Task: estimate the r2SCAN meta-GGA result for Ba2Eu2ZnPtO8 (Pnma).
Answer: unit cell volume (Z = 4) 803.6 Å³ and volume per atom 14.35 Å³

Q: What does GGA-PBE give for Ca3NiGa2Ge3 (P-62m)?
A: The unit cell volume (9 atoms) is 187.2 Å³ and the volume per atom is 20.80 Å³.

Task: estimate the PET-OMat-S (machine-learned potential) result for CsRb3Mg4P4 (I4mm).
Answer: unit cell volume (24 atoms) 676.4 Å³ and volume per atom 28.18 Å³

Q: What does HSE06 hybrid DFT give for HfSn2PtS8 (C2/m)?
A: The unit cell volume (Z = 2) is 546.0 Å³.

Task: estimate the GGA-PBEsol result for Rb2AgNbO4 (I-42m).
Answer: unit cell volume 320.7 Å³ and number of atoms in the cell 16

Q: What does PET-OMAD-S (machine-learned potential) give for delta-molybdenum mononitride (P63mc)?
A: The unit cell volume is 157.0 Å³, the number of atoms in the cell is 16 and the volume per atom is 9.816 Å³.

Task: estimate the GGA-PBEsol result for bcc elemental silver.
Answer: unit cell volume (2 atoms) 33.49 Å³

Task: estimate the r2SCAN meta-GGA result for Si3As2 (C2/m).
Answer: unit cell volume (20 atoms) 454.6 Å³

Task: estimate the r2SCAN meta-GGA result for HfIr2 (P63/mmc).
Answer: unit cell volume 198.5 Å³, number of formula units Z 4 and volume per atom 16.54 Å³

Task: estimate the r2SCAN meta-GGA result for Be2ZnP2 (P-3m1).
Answer: unit cell volume 68.05 Å³ and number of formula units Z 1

Q: What does HISS+SOC give for Ti2NbPt (Fm-3m)?
A: The unit cell volume is 250.7 Å³, the number of formula units Z is 4 and the volume per atom is 15.67 Å³.

Task: estimate the PET-MAD-S 1.6 (machine-learned potential) result for zinc telluride (ZnTe) (P63mc).
Answer: unit cell volume 228.2 Å³ and number of atoms in the cell 8

Task: estimate the r2SCAN meta-GGA result for Zn2Sc2O5 (P21/c).
Answer: unit cell volume (72 atoms) 850.3 Å³ and volume per atom 11.81 Å³

Task: estimate the GGA-PBE result for Li2BiNbO6 (R-3).
Answer: unit cell volume (hexagonal axes, Z = 3) 347.4 Å³

Task: estimate the MACE-MPA-0 (machine-learned potential) result for Li2SnGeN2O2 (Pc).
Answer: unit cell volume 200.0 Å³ and number of formula units Z 2

Task: estimate the r2SCAN meta-GGA result for Li2Ti2CO2 (R-3m).
Answer: unit cell volume (hexagonal axes, Z = 3) 189.6 Å³ and volume per atom 9.030 Å³

Q: What does MACE-MPA-0 (machine-learned potential) give for La3BiIn4O12 (Pm)?
A: The unit cell volume is 287.4 Å³ and the number of formula units Z is 1.

Q: What does r2SCAN meta-GGA give for barium zinc pyrophosphate (BaZnP2O7) (P-1)?
A: The unit cell volume (Z = 2) is 288.4 Å³ and the volume per atom is 13.11 Å³.

Task: estimate the r2SCAN+D4 result for C2I13Cl5 (P1).
Answer: unit cell volume (20 atoms) 807.0 Å³ and volume per atom 40.35 Å³

Q: What does r2SCAN meta-GGA give for Ag2Cu2In (R-3m)?
A: The unit cell volume (hexagonal axes) is 247.2 Å³ and the number of atoms in the cell is 15.

Q: What does r2SCAN+rVV10 give for Ru2NiAgAl6 (Amm2)?
A: The unit cell volume (20 atoms) is 275.2 Å³.

Q: What does PET-OMAD-S (machine-learned potential) give for InGa3PBi3 (P3m1)?
A: The unit cell volume is 239.8 Å³, the number of atoms in the cell is 8 and the volume per atom is 29.98 Å³.

Q: What does r2SCAN meta-GGA give for barium orthotitanate (Ba2TiO4) (Fmm2)?
A: The unit cell volume is 430.6 Å³ and the number of atoms in the cell is 28.

Q: What does MACE-MPA-0 (machine-learned potential) give for NaBiO2 (R-3m)?
A: The unit cell volume (hexagonal axes, 12 atoms) is 188.6 Å³.

Task: estimate the GGA-PBEsol result for Ag2CdPbO4 (I-42m).
Answer: unit cell volume 266.8 Å³ and number of formula units Z 2

Task: estimate the SCAN result for Rb2Na2SeTe (P4mm).
Answer: unit cell volume (6 atoms) 203.8 Å³

Q: What does HSE06 hybrid DFT give for silver aluminum diselenide (AgAlSe2) (R-3m)?
A: The unit cell volume (hexagonal axes, 12 atoms) is 279.2 Å³.

Task: estimate the SevenNet-l3i5+D3(BJ) (machine-learned potential) result for CdHgZn2Se4 (Pm).
Answer: unit cell volume 205.9 Å³ and number of atoms in the cell 8

Q: What does GGA-PBE give for γ′-TiCo3?
A: The unit cell volume (Z = 1) is 46.72 Å³ and the volume per atom is 11.68 Å³.

Task: estimate the GGA-PBEsol result for NpRu2Si2 (I4/mmm).
Answer: unit cell volume 160.9 Å³ and number of formula units Z 2

Task: estimate the PET-OMat-S+D3(BJ) (machine-learned potential) result for InAl2N3 (P3m1).
Answer: unit cell volume (6 atoms) 72.50 Å³ and volume per atom 12.08 Å³

Q: What does DFT-LDA give for rutile-type osmium dioxide?
A: The unit cell volume (6 atoms) is 62.00 Å³.